Computed values

vanadium carbide (V5C4) (space group I4/m) by GGA-PBEsol => density 5.83 g/cm³, states at Fermi level 0.64 per eV per atom
NaSbP2Se6 (space group P21/c) by G0W0 from r²SCAN (with r²SCAN's spin-orbit coupling added) => computed least direct gap by G0W0 with spin-orbit coupling 2.44 eV, computed excess of the least direct gap over the band gap by G0W0 with spin-orbit coupling 0.02 eV
HfZrTi2N4 (space group Cmmm) by PET-OMat-S (machine-learned potential) => lowest optical phonon at the zone centre (negative if imaginary) 45.96 cm⁻¹
GaAl2Sb2As (space group I-4m2) by BLYP+D3 (remark: without LO-TO splitting) => highest zone-center phonon 341 cm-1
lead metavanadate (space group Pnma) by r²SCAN => magnetic moment 0.00 μB/atom
Cd3Te2Br2 (space group P-4m2) by HSE => computed band gap 1.89 eV
KNa2PO4 (space group P-1) by r²SCAN+rVV10 => computed band gap 5.09 eV
MgCN2 (space group R-3m) by G0W0 from r²SCAN => computed excess of the least direct gap over the band gap by G0W0, before the exciton 0.51 eV
KNaPb2Se3 (space group Cc) by r²SCAN+rVV10 => volume 32.1 Å³/atom
ZrRuNb2N4 (space group P-6m2) by r²SCAN => formation energy -0.81 eV/atom
magnesium beryllium phosphide (MgBe2P2) (space group P-3m1) by G0W0 with the Wannier-Mott model (from r²SCAN) (remark: estimated for the indirect exciton, with the direct one at 3.71 eV, and with the binding by the Wannier-Mott model) => computed optical gap by G0W0 and the Bethe-Salpeter equation 1.65 eV
ordered K0.5Na0.5CrO2 (space group R-3m) by r²SCAN+U => volume 11.1 Å³/atom
D03 Cu3Al, (001) biaxial strain, ε = +2.4% by EAM (force field) => lowest optical phonon at the zone centre (negative if imaginary) 171.6 cm⁻¹
Ti2Be2InC2 (space group R-3m) by r²SCAN => density 5.22 g/cm³, states at Fermi level 0.322 per eV per atom
Li2MgH4 (space group Pbam) by DD-RSH-CAM => computed band gap 5.87 eV
cadmium germanium phosphide (space group Pna21) by HSE => computed least direct gap 1.89 eV [measured: CdGeP2 (I-42d): band gap 1.8 eV]
KCo2O3 (space group Cc) by r²SCAN+U => density 4.03 g/cm³, energy above competing phases 14 meV/atom
nickel mercury tin sulfide (Ni3HgSnS2) (space group R-3m) by r²SCAN => density 8.17 g/cm³, energy above competing phases -12 meV/atom, cohesive energy 3.73 eV/atom, states at Fermi level 0.39 per eV per atom
CsPt2Ag3 (space group P6/mmm) by GGA-PBE => magnetic moment 0.00 μB/atom
body-centered cubic vanadium, [001] axis strained by +1.5%, remaining dimensions unchanged by GGA-PBE => resistivity times mean free path, ρλ (in the basal plane) 3.519 10⁻¹⁶ Ω m², resistivity times mean free path, ρλ (along c) 3.593 10⁻¹⁶ Ω m², energy relative to the unstrained cell 2.161 meV/atom, uniaxial stress, positive in tension 3.640 GPa
OsO2F (space group P4/mmm) by r²SCAN+rVV10 => density 7.23 g/cm³, cohesive energy 5.04 eV/atom, states at Fermi level 0.406 per eV per atom
Na2MnTeO6 (space group R3) by r²SCAN+U => formation energy -1.76 eV/atom
TaO2I2 (space group I4/mmm) by GGA-PBE => formation energy -1.53 eV/atom
scandium aluminum oxide (Sc2AlO) (space group P63/mmc) by r²SCAN => magnetic moment 0.00 μB/atom